First-principles data

r²SCAN gives ZrRh2Au in P4/mmm a volume dependence of the magnetic moment, ∂ln m/∂ln V of 5.11 and a B of 209 GPa.
r2SCAN+rVV10 with HSE06 band edges gives Se vacancy in TeSe3O in P1 (site 1a at 0.12 0.56 0.36) (remark: further charges may be stable; From another starting structure this defect rearranged the whole cell, so a lower form exists, its energies are upper limits, and its levels may be wrong) a PL FWHM (300 K, electron capture, initial charge +2) of 0.51 eV.
r²SCAN predicts that TlAgCu2F8 in I422 has a mn* parallel to the (001) plane of 0.72 m_0 and an electron effective mass along c of 0.59 m_0.
vdW-DF3-opt2 gives Tb2NCl2 in P-3m1 an average volume per atom of 20.4 Å³/atom.
r²SCAN gives AlB2-type VB2 a critical temperature Tc (Coulomb pseudopotential μ* = 0.10) of 0.36 K and a critical temperature Tc (Coulomb pseudopotential μ* = 0.16) of 0.00 K.
HSE06 gives RuGaCl6 in R-3 (+3% biaxial strain in (0001), no Poisson relaxation) a calculated energy gap of 1.72 eV.
r²SCAN gives MoSi2(110)/Si(111) interface with As substituted for Si (0.49×10¹⁴ cm⁻²) (remark: the contact is strongly strained; an idealized interface; this method failed its lab check) a dopant segregation energy (interface minus Si bulk) of -0.61 eV and a segregation energy from bulk MoSi2 of -1.20 eV.
r2SCAN+rVV10 gives the Rb4CdBr6(11-20) surface in R-3c (outermost layer 2 Rb, subsurface 2 Br) a perpendicular relaxation of the outermost rubidium atoms away from the slab's central plane of -0.23 Å.
HSE06 gives amorphous As14Ge36Se50 (remark: a learned potential made the glass) a calculated electronic gap not counting tail states of 1.907 eV.
r2SCAN+U gives Ni5P6TeO24 in R3 an average volume per atom of 11.9 Å³/atom.
r²SCAN gives V3CAs in Cmcm a 3d-projected local density of states at the Fermi level per eV per vanadium atom of 0.98, a 2p-projected local density of states at the Fermi level per eV per carbon atom of 0.076, a 4s-projected local density of states at the Fermi level per eV per arsenic atom of 0.019 and a 4p-projected local density of states at the Fermi level per eV per arsenic atom of 0.14.
r²SCAN gives the Zr5Sn3S(0001) surface in P63/mcm (outermost layer a half layer of Zr2S, subsurface Zr3Sn3) a perpendicular relaxation of the outermost zirconium atoms away from the slab's central plane of -0.24 Å and a perpendicular relaxation of the outermost sulfur atoms away from the slab's central plane of 0.03 Å.
r2SCAN+rVV10 and r2SCAN predicts that TlBiS2 in R-3m has a Fröhlich α (electrons) of 0.638, an Eb (electron polaron) of 17 meV, an electron polaron mass of 0.20 m_0, a hole–LO-phonon Fröhlich coupling αh of 0.692, a hole polaron binding energy of 19 meV and a polaron effective mass mp* (holes) of 0.24 m_0.
r2SCAN+rVV10 gives PN4H8I in P4/nbm a modulus of elasticity in shear of 5.0 GPa, a modulus of elasticity of 13.3 GPa, a Poisson ratio of 0.33, a mass per unit volume of 2.20 g/cc, a B of 10.7 GPa and an A^U of 3.2.
r²SCAN predicts that Ti2Fe3Sb2 in R3m has a B of 85.4 GPa.
r²SCAN gives the Mössbauer hyperfine parameters of 189Os in LaOsSi3 in I4mm an Os IS (vs. 189Ir source) of -0.45 mm/s.
r2SCAN+rVV10 predicts that Pd(AsF6)2 in P-1 has an energy above the hull (EAH) of 46 meV atom⁻¹, a crystal binding energy relative to isolated atoms of 3.50 eV per atom and a mass per unit volume of 4.21 g/cc.
r2SCAN+U predicts that Mn3Nb(PO4)6 in R3 has a Vzz(Nb) of 0.04 ×10²¹ V/m², an asymmetry parameter η of the Nb EFG tensor of 0.00, a size of the Nb NMR quadrupolar coupling CQ of 0.347 MHz and a highest zero-field quadrupole resonance frequency of the Nb nuclei of 0.058 MHz.
r²SCAN gives Ir4AgB3 in Pmmm a reflectivity at 450 nm of 46 %, a reflectivity at 550 nm of 43 %, a reflectivity at 633 nm of 44 % and a reflectivity at 650 nm of 45 %.
r2SCAN+rVV10 predicts that Na2MgBr4 in Cmmm has a calculated minimum direct band gap of 4.97 eV.
r²SCAN gives ZrCu4 in I4/m an electronic DOS at the Fermi energy of 0.43 per eV per atom.
r²SCAN predicts that Zr4SnC2Se in P-6m2 (remark: metallic, and in good metals electrons carry most of the heat) has an electronic thermal conductivity κe at 300 K estimated using the Wiedemann-Franz law of 25 W/(m·K), a bulk/shear modulus ratio of 1.50, a longitudinal speed of sound of 6.22 km s⁻¹, a S-wave velocity VS of 3.69 km s⁻¹, an average speed of sound of 4.09 km s⁻¹, a Debye temperature θD of 471 K and a lower limit of lattice thermal conductivity of 1.1 W/(m·K).
HSE06 gives CsH in Pm-3m (+2% equibiaxial strain in (111)) a calculated smallest direct gap of 3.560 eV. As measured, CsH (Fm-3m) has a band gap of 4.4 eV (at zero pressure).
r²SCAN predicts that the Mn5FeIr3(331) surface in Cmcm has an electron work function of 4.74 eV.
r2SCAN with HSE06 band edges predicts that an Y antisite on the Li site in KLiYF5 in P21/c has an unpaired-spin count for q = +2 of 0.00, an unpaired-spin count for q = +1 of 1, an unpaired-spin count for q = 0 of 0.00, an unpaired-spin count for q = -1 of 1 and an unpaired-spin count for q = -2 of 0.00.
r²SCAN predicts that Sc3Mg2Pd4 in P-3m1 has an Im ε_inter at ħω = 3 eV of 9.0 and an Im ε_inter at ħω = 5 eV of 7.3.
r2SCAN + spin-orbit coupling predicts that Sc2MnCo2 in Immm has an orbital moment of Sc for c-axis magnetisation of -0.002 Bohr magnetons, an orbital moment of Co for c-axis magnetisation of 0.047 Bohr magnetons and an orbital moment per Co atom (M ∥ a) of 0.043 Bohr magnetons.
r²SCAN predicts that Y2Ni17 in R-3m has an average volume per atom of 12.3 Å³/atom.
r²SCAN predicts that the Ti3SiC2 MAX phase(10-10) surface (slab: large) has a *OH adsorption energy ΔE from r2SCAN of -1.20 eV, a *H2O adsorption energy ΔE from r2SCAN of -0.88 eV and a r2SCAN adsorption energy difference (OH minus H2O) of -0.32 eV.
HSE06 predicts that NaIn2PaTe4 in P2/m has a maximum absolute local magnetic moment on Pa (atomic-sphere integration) of 1.04 Bohr magnetons.
r²SCAN predicts that CoInTaS3 in P21/m has a net magnetization of 0.20 Bohr magnetons per atom.
HSE06 predicts that NiCo2HfO6 in R3 (+0.8% equibiaxial strain in (0001)) (remark: doubtful) has a directionally averaged hole effective mass (harmonic mean) of 6.127 m_0.